Computed values

IrCuIn₂ (space group Amm2) / DFT (r2SCAN) / field gradient Vzz (Cu) 5.12 ×10²¹ V/m² / field gradient's asymmetry (Cu) 0.97 / quadrupole coupling size (Cu) 27.2 MHz / highest NQR line (Cu) 15.6 MHz
Co₂Pd₆Cu (space group Fmmm) / DFT (r2SCAN) / log moment slope with log volume 0.12 / hydrostatic bulk modulus 175 GPa
PtVSe₅ (space group Cmcm) / r2SCAN+rVV10 / field gradient Vzz (V) -3.22 ×10²¹ V/m² / field gradient's asymmetry (V) 0.14 / quadrupole coupling size (V) 4.05 MHz / highest NQR line (V) 0.867 MHz
Ba₂H₂O (space group Ibam) / r2SCAN with spin–orbit coupling / valence spin splitting 0.00 meV / valence spin splitting coefficient α 0.00 eV Å / conduction spin splitting 0.00 meV / conduction spin splitting coefficient α 0.00 eV Å
hexagonal Cs₂NaFeF₆ / r2SCAN with spin–orbit coupling / magnetic anisotropy constant -0.045 MJ/m³ / magnetic anisotropy energy -0.049 meV per magnetic atom
ordered GaP₀.₄Sb₀.₆ (space group I4̄m2) / DFT (r2SCAN) / density 5.118 g/cm³ / mean distance to the nearest neighbour 2.506 Å / lattice constant a 4.144 Å / lattice constant c 29.31 Å / mean distance from the Ga site to its 4 nearest neighbours 2.541 Å
ordered Ta₁.₅Nb₀.₅Fe (space group P4/mmm) / DFT (r2SCAN) / interband ε2 (3 eV) 19 / interband ε2 (5 eV) 14
GeS(001) [Pnma] with a ZrO₂(110) [Fm3̄m] overlayer / r2SCAN+rVV10 with HSE06 band edges / valence offset (film less substrate) -2.38 eV / conduction offset (film less substrate) 0.93 eV
scheelite-type NaO4I (space group I41/a), +1% biaxial strain in the (001) plane, other dimensions held / DFT-PBEsol / energy relative to the unstrained cell 0.272 meV/atom / mean in-plane stress, positive in tension 0.702 GPa
FeZr₆Cl₁₅ (space group Im3̄m) / r2SCAN+rVV10 / elastic constant (C11) 83.0 GPa / elastic constant (C12) 15.4 GPa / elastic constant (C44) 17.1 GPa
tin(IV) fluoride (space group C2/c) / rVV10 / mean electron effective mass 0.48 electron masses
MgGa₂GeN₄ (space group I4̄2m) / r2SCAN+rVV10 / density 5.30 g/cm³ / energy above competing phases 24 meV/atom / cohesive energy 4.62 eV/atom